titanium molybdenum sulfide (TiMoS4) (#160) was studied in HSE06+D3(BJ), where its volume of the conventional unit cell (hexagonal axes, 18 atoms) equals 308.9 Å³ and its volume per atom equals 17.16 Å³.
Nb6AlBi (Pmma) was studied in r2SCAN, where its conventional cell volume equals 943.7 Å³, its number of formula units Z equals 6 and its volume per atom equals 19.66 Å³.
titanium zinc antimonide (Ti3ZnSb2) (#115) was studied in r2SCAN, where its unit cell volume equals 111.5 Å³, its number of atoms in the cell equals 6 and its volume per atom equals 18.59 Å³.
Within r2SCAN+rVV10, CsInBiSb (Pc) is found to have a unit cell volume of 683.2 Å³ and a number of formula units Z of 4.
Within PBE, nordenskiöldine (CaB2SnO6) is found to have a cell volume (hexagonal axes) of 342.6 Å³, a number of formula units Z of 3 and a volume per atom of 11.42 Å³.
Within PBEsol, Hf2Ti2NbC2N3 (#44) is found to have a unit cell volume (Z = 2) of 214.2 Å³.
Ga3In2P2Sb3 (#119) was studied in r2SCAN, where its cell volume V equals 550.8 Å³ and its number of atoms in the cell equals 20.
Hg6S2Se3Te (P3m1) was studied in r2SCAN, where its volume of the conventional unit cell (12 atoms) equals 351.8 Å³ and its volume per atom equals 29.31 Å³.
IrIn2 intermetallic (#12) was studied in MACE-MPA-0 (machine-learned potential), where its volume of the unit cell equals 249.3 Å³ and its number of formula units Z equals 4.
Co2NiPt3Cu6 (C2/m) was studied in PBEsol, where its volume of the unit cell (Z = 2) equals 295.8 Å³.
magnesium zinc oxide (MgZnO2) (#129) was studied in LDA, where its conventional cell volume (8 atoms) equals 74.02 Å³ and its volume per atom equals 9.252 Å³.
magnesium rhodium germanide (MgRh2Ge) (#139) was studied in r2SCAN, where its cell volume V equals 222.2 Å³, its number of formula units Z equals 4 and its volume per atom equals 13.89 Å³.